Calculated properties

Q: What does r2SCAN give for ordered AgIn0.5Al0.5O2 (No. 164)?
A: The maximum directional lattice thermal conductivity at 300 K from the Boltzmann transport equation with r2SCAN is 17.88 W/m·K and the κL(isotopically pure)/κL(natural) − 1 (r2SCAN, 300 K) is 0.73 %.

Task: estimate the r2SCAN+rVV10 result for BeMgTe2 (No. 122) (temperature: 300).
Answer: maximum directional lattice thermal conductivity at 300 K from the Boltzmann transport equation with r2SCAN 15.98 W/m·K, κL (avg., isotopically pure, 300 K, r2SCAN-BTE) 17.39 W/m·K, proportion of heat-carrying phonon scattering due to four-phonon interactions in an r2SCAN BTE calculation at 300 K 13.4 %, Λ at κ_cum/κL = 0.5 (r2SCAN phonon BTE, 300 K) 92.1 nm, κph,a (300 K, r2SCAN BTE) 15.98 W/m·K and κ_lat,b (300 K, BTE, r2SCAN) 15.98 W/m·K

Q: What does r2SCAN give for In2Ba3N4 (No. 52)?
A: The maximum directional lattice thermal conductivity at 300 K from the Boltzmann transport equation with r2SCAN is 1.44 W/m·K.

Task: estimate the r2SCAN result for wurtzite-derived TiZnN2.
Answer: maximum directional lattice thermal conductivity at 300 K from the Boltzmann transport equation with r2SCAN 24.95 W/m·K

Task: estimate the r2SCAN+rVV10 result for AlAgSe2 (No. 33) (temperature: 300).
Answer: maximum directional lattice thermal conductivity at 300 K from the Boltzmann transport equation with r2SCAN 0.69 W/m·K, κL (avg., isotopically pure, 300 K, r2SCAN-BTE) 0.61 W/m·K, proportion of heat-carrying phonon scattering due to four-phonon interactions in an r2SCAN BTE calculation at 300 K 26.7 %, Λ at κ_cum/κL = 0.5 (r2SCAN phonon BTE, 300 K) 9.1 nm, κph,a (300 K, r2SCAN BTE) 0.51 W/m·K and κ_lat,b (300 K, BTE, r2SCAN) 0.69 W/m·K

Q: What does r2SCAN+rVV10 give for Si2Te3 (No. 1) (temperature: 300)?
A: The maximum directional lattice thermal conductivity at 300 K from the Boltzmann transport equation with r2SCAN is 1.10 W/m·K, the κL (avg., isotopically pure, 300 K, r2SCAN-BTE) is 0.82 W/m·K, the proportion of heat-carrying phonon scattering due to four-phonon interactions in an r2SCAN BTE calculation at 300 K is 16.9 %, the Λ at κ_cum/κL = 0.5 (r2SCAN phonon BTE, 300 K) is 34.4 nm, the κph,a (300 K, r2SCAN BTE) is 1.10 W/m·K and the κ_lat,b (300 K, BTE, r2SCAN) is 0.49 W/m·K.

Task: estimate the r2SCAN result for NiMgO2 (No. 166) (temperature: 300) (remark: without scattering by spins).
Answer: maximum directional lattice thermal conductivity at 300 K from the Boltzmann transport equation with r2SCAN 24.97 W/m·K, κL (avg., isotopically pure, 300 K, r2SCAN-BTE) 25.02 W/m·K, κph,a (300 K, r2SCAN BTE) 24.97 W/m·K, κ_lat,b (300 K, BTE, r2SCAN) 24.97 W/m·K and r2SCAN BTE lattice thermal conductivity along c at 300 K 20.79 W/m·K

Q: What does r2SCAN+rVV10 give for Cu2WTe4 (I-42m) (temperature: 300)?
A: The maximum directional lattice thermal conductivity at 300 K from the Boltzmann transport equation with r2SCAN is 4.60 W/m·K, the κL (avg., isotopically pure, 300 K, r2SCAN-BTE) is 3.56 W/m·K, the proportion of heat-carrying phonon scattering due to four-phonon interactions in an r2SCAN BTE calculation at 300 K is 8.6 %, the Λ at κ_cum/κL = 0.5 (r2SCAN phonon BTE, 300 K) is 56.7 nm, the κph,a (300 K, r2SCAN BTE) is 4.60 W/m·K and the κ_lat,b (300 K, BTE, r2SCAN) is 4.60 W/m·K.